## trigonal Ge₂Sb₂Se₅ [#164]
r²SCAN+rVV10 results
incompressibility: 42 GPa

## monoclinic (H₃O)₂ZrF₆ [#15]
r²SCAN+rVV10 results
phonon cut-off frequency ν_max: 3130 cm^-1
highest zone-centre LO frequency: 3122 cm^-1
DOS-weighted average phonon frequency ωav: 855 cm^-1
θD (from mean phonon frequency): 1640 K
largest frequency gap in the phonon band structure: 1050 cm^-1
vibrational zero-point energy: 159.0 meV/atom

## tetragonal Ga₂GeSe [#122], Se self-interstitial (Seᵢ), Δμ at the growth limit of lowest defect ΔHf
r²SCAN with HSE06 band edges results
defect formation energy of the +2 charge state for EF at the valence band edge: 2.65 eV
defect formation energy of the +1 charge state for EF at the valence band edge: 3.11 eV
defect formation energy of the 0 charge state for EF at the valence band edge: 3.04 eV
defect formation energy of the -1 charge state for EF at the valence band edge: 4.61 eV
defect formation energy of the -2 charge state for EF at the valence band edge: 5.57 eV

## Rh3Ga2Al [P4/mmm]
r²SCAN results
rhodium 4d density of states at the Fermi energy per eV per rhodium atom: 0.36
gallium 4s density of states at the Fermi energy per eV per gallium atom: 0.041
gallium 4p density of states at the Fermi energy per eV per gallium atom: 0.15
aluminum 3p density of states at the Fermi energy per eV per aluminum atom: 0.13

## NaSc2PS2 [P-3m1]
r²SCAN+rVV10, without spin-orbit coupling, over all directions results
electron band mass: 0.46 mₑ

## HfSbTe [Immm], (011) surface
r²SCAN+rVV10 results
surface formation energy: 0.68 J/m²

## rhombohedral Sr₃Sc(BO₃)₃ [#148], p-type transport
HSE06 + SOC results
remark: The holes are so heavy that they may hop rather than move in bands, which the calculation assumes
S (600 K, doping 1e+18 cm⁻³): 810 μV/K
S (600 K, doping 1e+19 cm⁻³): 612 μV/K
S (600 K, doping 1e+20 cm⁻³): 413 μV/K
S (600 K, doping 1e+21 cm⁻³): 212 μV/K

## orthorhombic Mg₂CdZn₂Se₅ [#44]
r²SCAN's bands fitted to HSE06's (with spin-orbit coupling) results
bandgap of the input band structure (HSE06 with SOC): 2.40 eV

## trigonal Li₅B₃C₁₁F₂ [#143]
HSE06 results
theoretical band gap: 0.89 eV

## Mg2NiIrGe2 [Ibam]
r²SCAN results
density of states at the Fermi level: 0.47 per eV per atom

## MnHBr4 [P-1]
r²SCAN+U+rVV10 results
me* along [1−10]: 1.2 mₑ
electron m* at 2° relative to [11−1]: 11 mₑ
electron m* at 8° relative to [111]: 28 mₑ

## orthorhombic GaTeF [#58]
r²SCAN+rVV10 results
theoretical hydrostatic deformation potential of the lowest direct gap (dE/d ln V): 2.70 eV
K: 25.8 GPa